- AgCu₈ (space group R3̄, rhombohedral): r²SCAN volume of the conventional unit cell (hexagonal axes) 328.5 Å³, number of formula units Z 3
- CuNaS (space group P6₃/mmc, hexagonal): HSEsol volume of the conventional unit cell (Z = 2) 104.6 Å³, volume per atom 17.43 Å³
- NaNbTe₂ (space group P6₃/mmc, hexagonal): r2SCAN+rVV10 volume of the conventional unit cell 200.5 Å³, number of atoms in the cell 8, volume per atom 25.06 Å³
- Ag₂F₅Y (space group Pnma, orthorhombic): r²SCAN volume of the conventional unit cell (Z = 4) 442.6 Å³, volume per atom 13.83 Å³
- O₄WZn (space group P2/c, monoclinic): PET-OMAD-S (machine-learned potential) volume of the conventional unit cell 131.3 Å³, number of formula units Z 2, volume per atom 10.94 Å³
- MnCl3 (space group Cc): r2SCAN+U volume of the conventional unit cell (Z = 4) 385.8 Å³
- BaPbTi2O6 (space group Fm-3m): LDA volume of the conventional unit cell (Z = 4) 482.4 Å³
- KY3Hf4Sb2Te2O24 (space group P-3): r²SCAN volume of the conventional unit cell (36 atoms) 502.2 Å³, volume per atom 13.95 Å³
- IrLiMg₂ (space group Fm3̄m, cubic): r²SCAN volume of the conventional unit cell 251.8 Å³, number of formula units Z 4, volume per atom 15.74 Å³
- Mo₃Ni₂O₈ (space group P6₃mc, hexagonal): r2SCAN+U volume of the conventional unit cell 283.9 Å³, number of atoms in the cell 26
- KSn2 (space group P63/mmc): r²SCAN volume of the conventional unit cell (Z = 4) 373.4 Å³
- AlFeN₄ScV (space group R3m, rhombohedral): r²SCAN volume of the conventional unit cell (hexagonal axes, Z = 3) 246.7 Å³
- C₂Ge₄PbSi₅ (space group Cm, monoclinic): r²SCAN volume of the conventional unit cell (24 atoms) 447.8 Å³
- S₃Zr (space group P2₁/m, monoclinic): MACE-MPA-0+D3(BJ) (machine-learned potential) volume of the conventional unit cell 165.9 Å³, number of atoms in the cell 8, volume per atom 20.74 Å³
- CGeSi₂ (space group P4̄m2, tetragonal): GGA-PBEsol volume of the conventional unit cell 60.09 Å³, number of formula units Z 1, volume per atom 15.02 Å³
- Sc2Te3 (space group Fddd): r²SCAN volume of the conventional unit cell 2429 Å³, number of formula units Z 16